Computed values

cubic Ni3PdIn4 (space group Im-3m) | DFT (r2SCAN) | cell volume V: 253.3 Å³ | number of formula units Z: 2 | volume per atom: 15.83 Å³